Ta5Fe4P4 (space group I4/m) by DFT (r2SCAN) => nearest-neighbour bond length d(Fe–P) 2.26 Å, nearest-neighbour bond length d(Ta–P) 2.56 Å
Zn₃Ta₁₄S₂₄ (space group P1, no. 1) by DFT (r2SCAN) => nearest-neighbour bond length d(Zn–S) 2.23 Å, nearest-neighbour bond length d(Ta–S) 2.43 Å
C₂H₃N₃S (space group P2₁/c, no. 14) by r2SCAN+rVV10 => nearest-neighbour bond length d(H–N) 1.02 Å, nearest-neighbour bond length d(C–H) 1.08 Å, nearest-neighbour bond length d(C–N) 1.29 Å, nearest-neighbour bond length d(C–S) 1.73 Å
Ca₂Pd₅Zn₂Sb (space group P4/mbm, no. 127) by DFT (r2SCAN) => nearest-neighbour bond length d(Pd–Zn) 2.50 Å, nearest-neighbour bond length d(Ca–Zn) 2.82 Å, nearest-neighbour bond length d(Pd–Sb) 2.85 Å
YRu₂Zn₃ (space group P6/mmm, no. 191) by DFT (r2SCAN) => nearest-neighbour Zn–Zn distance 2.58 Å, nearest-neighbour bond length d(Ru–Zn) 2.60 Å, nearest-neighbour bond length d(Y–Ru) 2.98 Å
TaV₅Pt₂ (space group P4̄m2, no. 115) by DFT (r2SCAN) => nearest-neighbour V–V distance 2.42 Å, nearest-neighbour bond length d(Ta–V) 2.46 Å, nearest-neighbour bond length d(V–Pt) 2.70 Å
MgMn₂(PO₄)₂ (space group C2, no. 5) by r2SCAN+U => nearest-neighbour bond length d(P–O) 1.53 Å, nearest-neighbour bond length d(Mn–O) 2.02 Å, nearest-neighbour bond length d(Mg–O) 2.10 Å
SrCuZn(PO₄)₂ (space group P1̄, no. 2) by DFT (r2SCAN) => nearest-neighbour bond length d(P–O) 1.51 Å, nearest-neighbour bond length d(Cu–O) 1.92 Å, nearest-neighbour bond length d(Zn–O) 1.96 Å, nearest-neighbour bond length d(Sr–O) 2.51 Å
FrGaS₂ (space group C2/c, no. 15) by r2SCAN+rVV10 => nearest-neighbour bond length d(Ga–S) 2.28 Å, nearest-neighbour bond length d(Fr–S) 3.69 Å
C₂₂H₃₀O₄S₂Si₂ (space group P1̄, no. 2) by r2SCAN+rVV10 => nearest-neighbour bond length d(H–C) 1.08 Å, nearest-neighbour C–C distance 1.22 Å, nearest-neighbour bond length d(O–S) 1.45 Å, nearest-neighbour bond length d(Si–C) 1.85 Å
pyrite-type Ir₃Te₈ (space group R3̄, no. 148) by r2SCAN+rVV10 => nearest-neighbour bond length d(Ir–Te) 2.66 Å
NaTl2Br3 (space group Immm) by r2SCAN+rVV10 => nearest-neighbour bond length d(Na–Br) 2.94 Å, nearest-neighbour bond length d(Tl–Br) 3.23 Å
Tm(SeO₃)Cl (space group Pnma, no. 62) by DFT (r2SCAN) => nearest-neighbour bond length d(Se–O) 1.67 Å, nearest-neighbour bond length d(Tm–O) 2.16 Å, nearest-neighbour bond length d(Tm–Cl) 2.68 Å
Ba5YTe6 (space group C2/m) by r2SCAN+rVV10 => nearest-neighbour bond length d(Y–Te) 3.18 Å, nearest-neighbour bond length d(Ba–Te) 3.42 Å
PdTeSe₂ (space group P2/c, no. 13) by DFT (r2SCAN) => nearest-neighbour bond length d(Pd–Se) 2.50 Å, nearest-neighbour bond length d(Te–Se) 2.85 Å
LaY₂Pd₉ (space group R3̄m, no. 166) by DFT (r2SCAN) => nearest-neighbour Pd–Pd distance 2.65 Å, nearest-neighbour bond length d(Y–Pd) 3.04 Å, nearest-neighbour bond length d(La–Pd) 3.10 Å
Sr₁₀Mg₂Fe₃Mo₅O₃₀ (space group P1̄, no. 2) by r2SCAN+U => nearest-neighbour bond length d(Mo–O) 1.88 Å, nearest-neighbour bond length d(Fe–O) 1.95 Å, nearest-neighbour bond length d(Mg–O) 2.02 Å, nearest-neighbour bond length d(Sr–O) 2.56 Å
Rb₂Hg(HF₂)F₄ (space group C2/m, no. 12) by DFT (r2SCAN) => nearest-neighbour bond length d(H–F) 1.15 Å, nearest-neighbour bond length d(Hg–F) 2.05 Å, nearest-neighbour bond length d(Rb–F) 2.86 Å
Li3Pa2PuTe6 (space group C2/m) by r2SCAN+rVV10 => nearest-neighbour bond length d(Li–Te) 2.98 Å, nearest-neighbour bond length d(Pa–Te) 3.11 Å, nearest-neighbour bond length d(Pu–Te) 3.15 Å
K₂CuSi₄O₁₀ (space group P2₁/m, no. 11) by DFT (r2SCAN) => nearest-neighbour bond length d(Si–O) 1.58 Å, nearest-neighbour bond length d(Cu–O) 1.92 Å, nearest-neighbour bond length d(K–O) 2.69 Å
Rb₂CaCdP₂ (space group Ibam, no. 72) by r2SCAN+rVV10 => nearest-neighbour bond length d(Cd–P) 2.74 Å, nearest-neighbour bond length d(Ca–P) 2.84 Å, nearest-neighbour bond length d(Rb–P) 3.41 Å
NaBi2USe6 (space group R3) by r2SCAN+rVV10 => nearest-neighbour bond length d(U–Se) 2.75 Å, nearest-neighbour bond length d(Na–Se) 2.87 Å, nearest-neighbour bond length d(Bi–Se) 2.90 Å
SrLa2IrO6 (space group P21/c) by DFT (r2SCAN) => nearest-neighbour bond length d(Ir–O) 2.00 Å, nearest-neighbour bond length d(La–O) 2.36 Å, nearest-neighbour bond length d(Sr–O) 2.38 Å
SrPuO₃ (space group Pnma, no. 62) by DFT (r2SCAN) => nearest-neighbour bond length d(Pu–O) 2.23 Å, nearest-neighbour bond length d(Sr–O) 2.51 Å